We ran r2SCAN+rVV10 on Na3Bi2CrSe6 (sodium bismuth chromium selenide) [C2/m] and found that its Curie temperature is 6.8 K, its mean field temperature is 9.5 K, its Curie Weiss temperature is 9.5 K, its magnon bandwidth is 2.9 meV, its spin wave stiffness is 11 meV Å² and its exchange stiffness is 0.05 pJ/m.
We ran SevenNet-0 (machine-learned potential) on strontium pyrotantalate (Sr2Ta2O7) [C2/m] and found that its bulk modulus is 80 GPa.
We ran r²SCAN on La3YSc4O12 (lanthanum yttrium scandium oxide) [Pm] and found that its gap slope with pressure is 11.0 meV/GPa, its theoretical gap slope with log volume is -1.86 eV, its theoretical least direct gap slope with log volume is -1.86 eV and its hydrostatic bulk modulus is 169 GPa.
We ran r²SCAN on YMgAu [P-62m] and found that its volume is 22.6 Å³ per atom.
When CuTaF8 (copper tantalum fluoride) [P2/c] is calculated with r2SCAN+rVV10 (remark: the magnetic order is undecided), the net magnetic moment is 0.20 μB per atom.
When CaAg2GeSe4 [I222] is calculated with HSE06 with spin–orbit coupling, the undoped Seebeck coefficient (300 K) is -193 μV/K, the undoped Seebeck coefficient (600 K) is -71 μV/K and the undoped Seebeck coefficient (900 K) is -30 μV/K.
We ran AK13 on Ba3Sb2O8 [R-3m] and found that its theoretical smallest direct gap is 4.223 eV.
We ran r2SCAN+rVV10 on Li3VO4·8H2O [P1] and found that its mean Bader charge (Li) is 0.90 e, its mean Bader charge (V) is 2.26 e, its mean Bader charge (O) is -1.26 e and its mean Bader charge (H) is 0.64 e.
We ran r2SCAN with HSE06 band edges on an interstitial copper atom (Cu_{i}) in zinc oxysulfate (Zn3O(SO4)2) [P2_1/m] (under the most favorable growth conditions for the defect) (remark: further charges may be stable) and found that its formation energy with Fermi level at valence band top (charge +2) is -3.38 eV, its formation energy with Fermi level at valence band top (charge +1) is -1.37 eV, its formation energy with Fermi level at valence band top (charge 0) is 3.31 eV and its formation energy with Fermi level at valence band top (charge -1) is 7.14 eV.
When CaHf3N4 (calcium hafnium nitride) [P6_3/mmc] is calculated with r²SCAN, the reflectance (450 nm) is 12 %, the reflectance (550 nm) is 74 %, the reflectance (633 nm) is 81 % and the reflectance (650 nm) is 79 %.
When Sm3O3(PO4) [C2/m] is calculated with r²SCAN, the shear modulus is 48 GPa and the Young's modulus is 126 GPa.
We ran r²SCAN on Ba2AgPuO6 (barium silver plutonium oxide) [C2/m] and found that its energy above hull is 0.0 meV/atom, its cohesive energy is 5.23 eV/atom, its density is 7.50 g/cm³ and its formation energy with spin-orbit coupling is -2.566 eV/atom.
We ran r²SCAN on cubic perovskite SrNbO3 and found that its net magnetic moment is 0.00 μB per atom.
We ran r²SCAN on MgRhPdSb [F-43m] and found that its states at Fermi level with spin-orbit coupling is 0.61 per eV per atom.
When a tetragonal MnPt(101) contact to orthorhombic MgTi2O5(110) is calculated with r2SCAN+rVV10 with HSE06 band edges (remark: this method failed a lab check: a barrier's change between two metals on one substrate), the electron barrier is 0.61 eV and the hole barrier is 3.84 eV.
We ran HSE06 with spin–orbit coupling on WMoTe4 (tungsten molybdenum telluride) [Cmm2] and found that its undoped Seebeck coefficient (a, 600 K) is 15 μV/K, its undoped Seebeck coefficient (a, 900 K) is -21 μV/K, its undoped Seebeck coefficient (b, 600 K) is -960 μV/K, its undoped Seebeck coefficient (b, 900 K) is -647 μV/K, its undoped Seebeck coefficient (c, 600 K) is 31 μV/K and its undoped Seebeck coefficient (c, 900 K) is -1 μV/K.